Q: What does r2SCAN meta-GGA give for Sc2ZrFe4Ge4 in Immm?
A: The mean Bader charge (Sc) is 1.52 e, the mean Bader charge (Zr) is 1.60 e, the mean Bader charge (Fe) is -0.05 e and the mean Bader charge (Ge) is -1.11 e.

Task: estimate the r2SCAN meta-GGA result for GaZrPt2 in Cmcm.
Answer: mean Bader charge (Pt) -1.15 e, mean Bader charge (Zr) 1.87 e and mean Bader charge (Ga) 0.43 e

Q: What does r2SCAN meta-GGA give for Ti5VC5 in C2/m?
A: The mean Bader charge (Ti) is 1.54 e, the mean Bader charge (V) is 1.63 e and the mean Bader charge (C) is -1.87 e.

Task: estimate the r2SCAN meta-GGA result for Sr2LaIrO6 in P21/c.
Answer: mean Bader charge (Sr) 1.62 e, mean Bader charge (La) 2.06 e, mean Bader charge (Ir) 2.06 e and mean Bader charge (O) -1.23 e

Task: estimate the r2SCAN+rVV10 result for Cs6Au3H2Cl in C2/m.
Answer: mean Bader charge (Cs) 0.78 e, mean Bader charge (Au) -0.78 e, mean Bader charge (H) -0.76 e and mean Bader charge (Cl) -0.85 e

Task: estimate the r2SCAN meta-GGA result for IrCa2O4 in I4_1/acd.
Answer: mean Bader charge (Ca) 1.59 e, mean Bader charge (Ir) 1.74 e and mean Bader charge (O) -1.23 e

Task: estimate the r2SCAN meta-GGA result for CaMg14Sn in Amm2.
Answer: mean Bader charge (Ca) 1.17 e and mean Bader charge (Sn) -2.65 e

Task: estimate the r2SCAN+rVV10 result for C8H10N4OS2 in P2_1.
Answer: mean Bader charge (C) 0.49 e, mean Bader charge (H) 0.13 e, mean Bader charge (O) -1.23 e, mean Bader charge (N) -1.07 e and mean Bader charge (S) 0.12 e

Q: What does r2SCAN meta-GGA give for Pd4Sr3Si2 in C2/m?
A: The mean Bader charge (Sr) is 1.35 e, the mean Bader charge (Pd) is -0.96 e and the mean Bader charge (Si) is -0.11 e.

Q: What does r2SCAN meta-GGA give for CsBr2F11 in I4/mcm?
A: The mean Bader charge (Cs) is 0.98 e, the mean Bader charge (Br) is 2.50 e and the mean Bader charge (F) is -0.54 e.

Q: What does r2SCAN meta-GGA give for MnCu2Ge in P4/mmm?
A: The mean Bader charge (Cu) is -0.13 e, the mean Bader charge (Mn) is 0.66 e and the mean Bader charge (Ge) is -0.40 e.

Q: What does r2SCAN meta-GGA give for CuRhMg3 in Cmcm?
A: The mean Bader charge (Mg) is 1.47 e, the mean Bader charge (Rh) is -2.88 e and the mean Bader charge (Cu) is -1.52 e.